Simulation summary

Crystal	Symmetry	Theory	Remark	Result
Al1 Ni1 Zr1	P-62m	r²SCAN	-	magnetic moment per formula unit 0.00 μB
Ni1 V5	Cmmm	r²SCAN	-	total spin moment 0.71 μB/formula unit
KCu4Te4	P-6m2	r²SCAN	-	magnetic moment 0.00 μB per formula unit
Ba1 F8 W1	P2_1/c	r²SCAN	-	total magnetic moment 0.00 μB per formula unit
Ga2 Ni1 O4	P-3m1	vdW-DF2	another spin order may be lower	net magnetic moment 1.96 μB/formula unit
C3 Cr2 Hf2	C2/m	GGA-PBEsol	-	total magnetic moment 0.00 μB per formula unit
NaCdAs	Pnma	r²SCAN	-	magnetic moment 0.00 μB per formula unit
In1 Ta3	Pm-3n	optB86b-vdW	-	net magnetisation 0.00 μB per formula unit
Ca1 Ge2 Mn1 O7	C2	r2SCAN+U	-	total magnetic moment 3.00 μB per formula unit
Ni2 Pd1 Pt2 Ru1	P4/mmm	HSEsol	another spin order may be lower	magnetic moment 3.25 μB per formula unit
C54 TiSi2	Fddd	r²SCAN	-	total spin moment 0.00 μB per formula unit
CdI2-type FeBr2	-	LDA (VWN)	-	total spin moment 0.00 μB per formula unit
Ag1 Al2 Co2	I4/mmm	LAK	another spin order may be lower	net moment per formula unit 2.97 μB
Ge4 Nb3 Y2	P2_1/c	r²SCAN	-	magnetic moment 0.00 μB per formula unit
Ag1 Bi1 Cs4 Se1	R3m	r²SCAN	-	net moment per formula unit 0.00 μB
Mn2 N4 W1	Fd-3m	r²SCAN	-	net magnetic moment 7.85 μB/formula unit